DFT results

DFT (r2SCAN) gives SmPtSn (#189) a plasma frequency of 2.68 eV, a rms Fermi velocity of 4.65 ×10⁵ m/s, a resistivity times mean free path of 32.6 ×10⁻¹⁶ Ω m², a lowest plasma frequency of 2.14 eV, a highest plasma frequency of 3.53 eV and a resistivity times mean free path along best axis of 18.7 ×10⁻¹⁶ Ω m².